Crystal & Space group & System & Method & Adsorption energy of H by HSE06 [eV] \\
\hline
rhombohedral zirconium nitride Zr$_3$N & R$\bar{3}$c, rhombohedral & (11$\bar{2}$3) surface plane & the study of adsorption in HSE06 (starting from r2SCAN's structures) & -1.60 \\
MAX-phase niobium gallium carbide & - & (10$\bar{1}$0) surface plane & the study of adsorption in HSE06 (starting from r2SCAN's structures) & -0.39 \\